First-principles data

Ga₂Al₃Sb₅ [Imm2] by PBEsol (remark: without LO-TO splitting) => highest-frequency Γ mode without LO–TO splitting 317 cm-1
CdZn₇S₄Se₄ [P3m1] by PET-OMat-S (machine-learned potential) (remark: without LO-TO splitting) => highest-frequency Γ mode without LO–TO splitting 315 cm-1